Simulation summary

Calculations on Gd2RuO6 [C2/c] with DFT-r2SCAN yield a total spin moment per formula unit of 0.00 μB.
With OFR2, we obtain for full-Heusler ZrCo2Ga [Fm-3m] (remark: other calculations of this phase find no net moment) a total spin moment per formula unit of 1.00 μB.